With PBEsol+DMFT, we obtain for NbWS₄ (space group No. 10) a Sommerfeld coefficient γ of 9.318 mJ/(mol K²).
With DFT (r2SCAN), we obtain for Ga₂Al₂As₂O₉ (space group No. 55) a S_vib(50 K) of 12 J/(mol K), a S_vib(100 K) of 54 J/(mol K), a S_vib(200 K) of 154 J/(mol K), a S_vib(298 K) of 248 J/(mol K), a S_vib(600 K) of 462 J/(mol K) and a S_vib(1000 K) of 642 J/(mol K).
With DFT (r2SCAN), we obtain for BaAg₂TiO₄ (space group No. 23) a S_vib(50 K) of 38.4 J/(mol K), a S_vib(100 K) of 95.2 J/(mol K), a S_vib(200 K) of 182.4 J/(mol K), a S_vib(298 K) of 245.6 J/(mol K), a S_vib(600 K) of 372.0 J/(mol K) and a S_vib(1000 K) of 470.4 J/(mol K).
Calculations on B2 YRh (space group Pm-3m) with r2SCAN, harmonic yield a first phonon band gap edge ratio from r2SCAN (upper/lower, 1 when there is no gap) of 1, a ZPVE (r²SCAN) of 23.8 meV per atom, a r2SCAN vibrational entropy at 298 K of 77.6 J/(mol K) and a volumetric heat capacity at 298 K in the harmonic approximation (r2SCAN) of 2.01 MJ/(m³·K).
Calculations on Fe8B3C (space group P422) with PBEsol+DMFT yield a Sommerfeld coefficient γ of 164.3 mJ/(mol K²).
With DFT (r2SCAN), we obtain for Cu₅Au₅Zn₂ (space group No. 12) an energy above the convex hull of 14 meV per atom, a cohesion energy of 3.40 eV per atom, a DOS at EF of 0.27 per eV per atom, an unrenormalised electronic heat capacity coefficient of 7.7 mJ/(mol K²), a D_calc of 13.76 g/cm3 and a formation energy with SOC of -0.113 eV per atom.
With PBEsol+DMFT, we obtain for TaCo₂ (space group No. 227) (-1.5% uniaxial deformation along [111]) a Sommerfeld coefficient γ of 17.715 mJ/(mol K²).
Calculations on CaNi4GeP2 (space group P4/mmm) with DFT (r2SCAN) yield an energy above the convex hull of 57 meV per atom, a cohesion energy of 4.56 eV per atom, a DOS at EF of 0.55 per eV per atom, an unrenormalised electronic heat capacity coefficient of 10.32 mJ/(mol K²) and a D_calc of 6.18 g/cm3.
With DFT (r2SCAN), we obtain for Mo4GaSnC2 (space group P-6m2) an energy above the convex hull of 110 meV per atom, a cohesion energy of 5.52 eV per atom, a DOS at EF of 0.59 per eV per atom, an unrenormalised electronic heat capacity coefficient of 11.04 mJ/(mol K²), a D_calc of 8.84 g/cm3 and a formation energy with SOC of -0.037 eV per atom.
Calculations on Co₂Sn₅ (space group No. 15) with DFT (r2SCAN) yield an energy above the convex hull of 179 meV per atom, a cohesion energy of 3.50 eV per atom, a DOS at EF of 0.51 per eV per atom, an unrenormalised electronic heat capacity coefficient of 8.33 mJ/(mol K²), a D_calc of 8.46 g/cm3 and a formation energy with SOC of 0.181 eV per atom.
Calculations on YbUO₄ (space group No. 166) with r2SCAN+U yield an energy above the convex hull of 0.0 meV per atom, a DOS at EF of 0.54 per eV per atom, an unrenormalised electronic heat capacity coefficient of 7.68 mJ/(mol K²), a D_calc of 10.44 g/cm3 and a Fermi-level density of states g(EF) in the presence of SOC of 0.61 per eV per atom.
Calculations on Ca₄Te₃S (space group No. 123) (element: S) with r2SCAN+rVV10, harmonic yield a first phonon band gap edge ratio from r2SCAN (upper/lower, 1 when there is no gap) of 1, a ZPVE (r²SCAN) of 25.6 meV per atom, a r2SCAN vibrational entropy at 298 K of 306.4 J/(mol K), a centroid of the S-projected phonon DOS calculated with r2SCAN of 161 1/cm, a sulfur mean force constant ⟨F⟩ calculated with r2SCAN of 54 N/m and a one-dimensional root-mean-square displacement of sulfur at 0 K from r2SCAN of 0.0612 Å.
Calculations on Ca₃Ni₃Zn (space group No. 63) with DFT (r2SCAN) yield an energy above the convex hull of 5 meV per atom, a cohesion energy of 3.27 eV per atom, a DOS at EF of 0.51 per eV per atom, an unrenormalised electronic heat capacity coefficient of 8.47 mJ/(mol K²) and a D_calc of 4.36 g/cm3.
With r2SCAN+rVV10, we obtain for K₂UTe₂Se (space group No. 12) an energy above the convex hull of 1 meV per atom, a cohesion energy of 3.95 eV per atom, a DOS at EF of 0.17 per eV per atom, an unrenormalised electronic heat capacity coefficient of 2.34 mJ/(mol K²), a D_calc of 5.18 g/cm3 and a formation energy with SOC of -1.354 eV per atom.
With DFT (r2SCAN), we obtain for RhPt8Ga6 (space group R-3) an energy above the convex hull of 58 meV per atom, a cohesion energy of 5.10 eV per atom, a DOS at EF of 0.37 per eV per atom, an unrenormalised electronic heat capacity coefficient of 13.2 mJ/(mol K²), a D_calc of 14.65 g/cm3 and a formation energy with SOC of -0.540 eV per atom.
Calculations on Hg₃BeS₄ (space group No. 121) with r2SCAN, harmonic yield a first phonon band gap edge ratio from r2SCAN (upper/lower, 1 when there is no gap) of 1.73, a ZPVE (r²SCAN) of 37.6 meV per atom and a r2SCAN vibrational entropy at 298 K of 295.2 J/(mol K).